Within PBE, Ta3Sb in Pm-3n is found to have a unit-cell volume of 148.5 Å³ and a number of atoms in the cell of 8.
Ta2Zr3Si3 in P63/mcm was studied in MACE-MPA-0 (machine-learned potential), where its volume of the unit cell (Z = 2) equals 284.7 Å³.
Within r2SCAN, Y2LiKO4 in R3m is found to have a unit cell volume (hexagonal axes) of 352.3 Å³, a number of formula units Z of 3 and a volume per atom of 14.68 Å³.
Within BEEF-vdW, Al7Co2Ru2 in C2/m is found to have a volume of the unit cell (22 atoms) of 312.2 Å³.
Within TPSS, cubic perovskite yttrium monoaluminate is found to have a unit-cell volume (Z = 1) of 50.38 Å³ and a volume per atom of 10.08 Å³.
Within MS0, TiPTe in Immm is found to have a volume of the unit cell of 222.5 Å³, a number of atoms in the cell of 12 and a volume per atom of 18.54 Å³.
Ti3ZrO8 in I-42m was studied in PBEsol, where its conventional cell volume equals 242.8 Å³, its number of atoms in the cell equals 24 and its volume per atom equals 10.12 Å³.
Within r2SCAN+rVV10, Re3Cl13 in P1 is found to have a unit cell volume of 388.5 Å³ and a number of atoms in the cell of 16.
Within SOGGA, In3AgSb2Se2 in P-4m2 is found to have a conventional cell volume of 244.2 Å³, a number of atoms in the cell of 8 and a volume per atom of 30.53 Å³.
Within r2SCAN, WTa2CsTeSe3S2 in P1 is found to have a volume of the unit cell (10 atoms) of 283.0 Å³.
LaCa3Te4 in Cmmm was studied in PBEsol, where its unit cell volume (16 atoms) equals 503.0 Å³ and its volume per atom equals 31.44 Å³.
Within r2SCAN, ScCsCl3 in P63/mmc is found to have a unit-cell volume of 291.8 Å³ and a number of formula units Z of 2.